First-principles data

Compound & Symmetry & Case & Functional & Result \\
\hline
Cr4GaLiSe8 & F-43m & - & HSE & calculated band gap 0.69 eV \\
C5H9NO6P2S & P-1 & - & r²SCAN+rVV10 & hole mass (at 2° from a) 2.9 m_e; hole mass (at 7° from the normal to the ab plane) 23 m_e \\
CoLa2RaS5 & I4/mcm & - & r²SCAN & field gradient Vzz (Ra) -8.79 ×10²¹ V/m²; field gradient's asymmetry (Ra) 0.00; field gradient Vzz (La) -4.27 ×10²¹ V/m²; field gradient's asymmetry (La) 0.62; quadrupole coupling size (La) 21.3 MHz; highest NQR line (La) 4.37 MHz \\
Rb3Sr2NpTe6 & C2/m & - & r²SCAN+rVV10 & volume 39.9 Å³ per atom \\
Ca3Cr3N5 & P-1 & - & r²SCAN & bulk modulus 114 GPa \\
SnZnLi2 & Fm-3m & p-type transport & HSE06 + spin-orbit coupling & Seebeck coefficient at 900 K (doping 1e+18 per cm³) 5 μV/K; Seebeck coefficient at 900 K (doping 1e+19 per cm³) 5 μV/K; Seebeck coefficient at 900 K (doping 1e+20 per cm³) 5 μV/K; Seebeck coefficient at 900 K (doping 1e+21 per cm³) 5 μV/K \\
LiYBaS3 & P21/m & - & DFT-LDA & hole mass (harmonic mean over directions) 0.976 m_e \\
ZrMg3 & P4/mmm & - & r²SCAN & net magnetic moment 0.00 μB per atom \\
Hf2Nb2Zn & I4/mmm & - & PBEsol + spin-orbit coupling & resistivity at 300 K 34.0 μΩ cm \\
Pd2La5As & I4/mcm & - & r²SCAN & states at the Fermi level 1.06 per eV per atom \\
Zn3Cd2S3Se2 & Imm2 & - & optB88-vdW & volume 23.6 Å³ per atom \\
Cs2SiSeS2 & C2/m & - & r²SCAN+rVV10 & nearest neighbours (Si–S) 2.07 Å; nearest neighbours (Si–Se) 2.22 Å; nearest neighbours (Cs–S) 3.45 Å \\